Calculated properties

InBiBa₂S₅ (100) (space group Cmc2₁), top layer InBiBa2S5, then InBiBa2S5
functional: r2SCAN+rVV10
calculated surface band gap: 1.69 eV